When CuAuIn$_{2}$Te$_{4}$ [I$\bar{4}$2m] is calculated with r²SCAN+rVV10, the isochoric heat capacity C$_{V}$ at T = 50 K is 100.8 J/(mol K), the isochoric heat capacity C$_{V}$ at T = 100 K is 159.2 J/(mol K), the isochoric heat capacity C$_{V}$ at T = 200 K is 187.2 J/(mol K), the isochoric heat capacity C$_{V}$ at T = 298 K is 193.6 J/(mol K), the isochoric heat capacity C$_{V}$ at T = 600 K is 198.4 J/(mol K) and the isochoric heat capacity C$_{V}$ at T = 1000 K is 199.2 J/(mol K).